Simulation summary

Calculations on Sc4O4Se3 (space group Amm2) with r2SCAN (remark: has imaginary modes) yield a wavenumber of the most imaginary phonon mode of -60 cm^-1, an upper limit of the phonon spectrum of 620 cm^-1 and a highest zone-center longitudinal optical phonon frequency of 596 cm^-1.